Li2CoF4 (space group Cmmm, #65) by r2SCAN+U -> unit cell volume (14 atoms) 145.7 Å³, volume per atom 10.41 Å³
BaPtO3 (space group Cmcm) by r²SCAN -> unit-cell volume 274.5 Å³, number of atoms in the cell 20
Ba2PdTe (space group R-3m, #166) by LDA -> unit-cell volume (hexagonal axes, Z = 3) 430.2 Å³, volume per atom 35.85 Å³
CsSc3S5 (space group P2_1/m, #11) by r2SCAN+rVV10 -> conventional cell volume (18 atoms) 423.9 Å³
cadmium sulfide (space group P6_3/mmc, #194) by r2SCAN+D4 -> unit cell volume (4 atoms) 95.56 Å³
Rb2MgCl2Br2 (space group I4/mmm, #139) by r²SCAN -> unit cell volume (Z = 2) 431.1 Å³, volume per atom 30.79 Å³
Pd4Ge (space group Cmmm, #65) by r²SCAN -> unit cell volume (10 atoms) 158.0 Å³
Ni2SnSb (space group P-6m2) by LAK -> unit cell volume (4 atoms) 71.73 Å³, volume per atom 17.93 Å³
Sc8Ti7N14 (space group R-3m, #166) by r²SCAN -> unit cell volume (hexagonal axes) 932.6 Å³, number of formula units Z 3, volume per atom 10.72 Å³
WI6 (space group P-31m) by rev-vdW-DF2 -> cell volume (7 atoms) 251.1 Å³
HfTeH2 (space group Pmn21) by MACE-MPA-0 (machine-learned potential) -> unit cell volume 112.5 Å³, number of formula units Z 2
GaAlNSb (space group P2/m, #10) by PBEsol -> unit cell volume (Z = 2) 167.3 Å³
B1 germanium carbide by r²SCAN -> unit cell volume (Z = 4) 82.13 Å³
ordered HgS0.25Te0.75 (space group Pmm2, #25) by r²SCAN -> unit cell volume (8 atoms) 264.2 Å³, volume per atom 33.03 Å³
PbZn2Te3 (space group Imm2, #44) by PET-OMAD-S+D3(BJ) (machine-learned potential) -> unit cell volume 383.5 Å³, number of formula units Z 2
ordered GeSe0.75Te0.25 (space group Cmc2_1, #36) by rev-vdW-DF2 -> unit cell volume 796.6 Å³, number of atoms in the cell 32
cubic potassium tantalate by SCAN -> unit cell volume 62.95 Å³, number of formula units Z 1
fcc calcium (space group Fm-3m, #225) by optB88-vdW -> volume of the unit cell (4 atoms) 161.1 Å³
Pb2SSe (space group R-3m) by PBEsol -> unit cell volume (hexagonal axes) 324.4 Å³, number of formula units Z 3
Ta4BC3 (space group Cmcm, #63) by PBEsol -> cell volume 353.0 Å³, number of formula units Z 4
Ba3Sc2Cu2O5Se2 (space group I4/mmm, #139) by HSE06 -> volume of the conventional unit cell (Z = 2) 485.9 Å³
MgYScPt2 (space group F222, #22) by PBEsol -> unit cell volume (Z = 4) 405.6 Å³, volume per atom 20.28 Å³
Hf2MoAl3 (space group Cmcm, #63) by r²SCAN -> cell volume V (Z = 4) 418.3 Å³
monoclinic arsenic telluride by rVV10 -> cell volume V (20 atoms) 608.6 Å³